{"compound": "Mg2Ge3O8", "space_group": "C2/m, monoclinic", "system": "Fe replacing Mg", "method": "r2SCAN with HSE06 band edges", "(2+/1+) double donor level below the conduction band [eV]": 4.57, "(1+/0) donor level above the valence band [eV]": 3.23, "(1+/0) donor level below the conduction band [eV]": 2.09}
{"compound": "Sn3GeO8", "space_group": "Immm, orthorhombic", "system": "N replacing O, Wyckoff position 4h (0, 0.2, 0.5)", "method": "r2SCAN with HSE06 band edges", "(3+/2+) triple donor level below the conduction band [eV]": 2.53, "(0/1-) acceptor level above the valence band [eV]": 2.32, "(0/1-) acceptor level below the conduction band [eV]": 0.56}
{"compound": "GaAlN2", "space_group": "I-42d", "system": "interstitial N", "method": "r2SCAN with HSE06 band edges", "remark": "further charges may be stable", "(3+/2+) triple donor level below the conduction band [eV]": 4.22, "(2+/1+) double donor level above the valence band [eV]": 0.64, "(2+/1+) double donor level below the conduction band [eV]": 3.59, "(1+/0) donor level above the valence band [eV]": 2.15, "(1+/0) donor level below the conduction band [eV]": 2.08}
{"compound": "CdGeAsP", "space_group": "I212121", "system": "In on Cd's site", "method": "r2SCAN with HSE06 band edges", "(1+/0) donor level below the conduction band [eV]": 0.00}
{"compound": "double perovskite YBa2SbO6", "system": "vacant Y site", "method": "r2SCAN with HSE06 band edges", "(3+/2+) triple donor level below the conduction band [eV]": 5.14, "(2+/1+) double donor level below the conduction band [eV]": 4.71, "(2-/3-) triple acceptor level above the valence band [eV]": 1.26}
{"compound": "Nb2Ba4TeO12", "space_group": "R3m, rhombohedral", "system": "vacant Nb site, Wyckoff site 3a, x = 0, y = 0, z = 0.29", "method": "r2SCAN with HSE06 band edges", "(1+/0) donor level below the conduction band [eV]": 3.75}
{"compound": "dilithium oxide", "space_group": "Fm-3m, cubic", "system": "vanadium replacing Li", "method": "DD-RSH-CAM", "(4+/3+) transition level below the conduction band [eV]": 8.65, "(3+/2+) triple donor level above the valence band [eV]": 1.70, "(3+/2+) triple donor level below the conduction band [eV]": 7.42, "(2+/1+) double donor level above the valence band [eV]": 4.71}
{"compound": "dibarium germanate", "space_group": "P21/c, monoclinic", "system": "Fe replacing Ge", "method": "r2SCAN with HSE06 band edges", "remark": "further charges may be stable", "(2+/1+) double donor level below the conduction band [eV]": 4.63, "(1+/0) donor level above the valence band [eV]": 1.98, "(1+/0) donor level below the conduction band [eV]": 3.85, "(0/1-) acceptor level above the valence band [eV]": 2.81, "(0/1-) acceptor level below the conduction band [eV]": 3.01}
{"compound": "MgGa2Se2S2", "space_group": "R-3m", "system": "Mg vacancy", "method": "DD-RSH-CAM", "remark": "further charges may be stable", "(2+/0) transition level below the conduction band [eV]": 1.88, "(0/2-) transition level above the valence band [eV]": 1.66, "(0/2-) transition level below the conduction band [eV]": 1.32}
{"compound": "ZnCd3Te4", "space_group": "I-42m, tetragonal", "system": "vacant Zn site", "method": "HSE06 hybrid DFT", "remark": "further charges may be stable", "(2+/0) transition level below the conduction band [eV]": 1.64}
{"compound": "IGZO", "space_group": "R3m, rhombohedral", "system": "Al replacing Zn", "method": "r2SCAN with HSE06 band edges", "remark": "further charges may be stable", "(1+/0) donor level below the conduction band [eV]": 0.03}
{"compound": "B-niobia", "space_group": "C2/c, monoclinic", "system": "Ge replacing Nb", "method": "DD-RSH-CAM", "(0/1-) acceptor level below the conduction band [eV]": 2.54}
{"compound": "glassy Al20La20O60", "system": "Cu interstitial defect, avg. over sites", "method": "HSE06 hybrid DFT", "remark": "this method failed its lab check; a learned potential made the glass", "(3+/2+) triple donor level below the conduction band [eV]": 4.75, "(2+/1+) double donor level above the valence band [eV]": 1.67, "(2+/1+) double donor level below the conduction band [eV]": 3.59, "(1+/0) donor level above the valence band [eV]": 4.29, "(1+/0) donor level below the conduction band [eV]": 0.98}
{"compound": "rhombohedral barium titanium oxide", "space_group": "R3m, rhombohedral", "system": "Fe interstitial defect", "method": "r2SCAN with HSE06 band edges", "(4+/3+) transition level below the conduction band [eV]": 3.07, "(3+/2+) triple donor level above the valence band [eV]": 2.49, "(3+/2+) triple donor level below the conduction band [eV]": 1.47, "(2+/1+) double donor level above the valence band [eV]": 3.07, "(2+/1+) double donor level below the conduction band [eV]": 0.89}
{"compound": "KBiS2", "space_group": "R-3m", "system": "Bi vacancy", "method": "HSE06 hybrid DFT", "remark": "further charges may be stable", "(3+/1+) transition level below the conduction band [eV]": 1.22, "(1+/3-) transition level above the valence band [eV]": 1.19, "(1+/3-) transition level below the conduction band [eV]": 0.95}